Simulation summary

According to HSE06 hybrid DFT, a defect pair of a substitutional carbon impurity at the silicon site and a silicon vacancy in alpha-quartz silicon(IV) oxide (remark: C_Si–v_Si(-2) has rearranged away from the named sites; the host may rearrange around C_Si–v_Si(-2); C_Si–v_Si(-2) may not be converged; C_Si–v_Si can rearrange into a lower defect) has a spin magnetic moment in the -2 charge state of 0 Bohr magnetons.

According to HSE06 hybrid DFT, C on La's site in hexagonal La2O3 (P-3m1) (remark: a lower state of C_La(+2) may be missing; C_La can rearrange into a lower defect) has a spin magnetic moment in the +2 charge state of 1 Bohr magnetons.

At the HSE06 hybrid DFT level, a defect pair of a substitutional strontium impurity at the hafnium site and a substitutional tantalum impurity at the hafnium site in o-hafnium(IV) oxide (Pca21) (remark: the host may rearrange around Sr_Hf–Ta_Hf(+1)) shows a spin magnetic moment in the +1 charge state of 0 Bohr magnetons.